crystal	symmetry	method	result
U₂SiN₄	I4/mmm	r²SCAN	volume of the conventional unit cell (Z = 2) 160.7 Å³
cubic diamond (carbon)	-	PBE+D3(BJ)	unit-cell volume (8 atoms) 45.21 Å³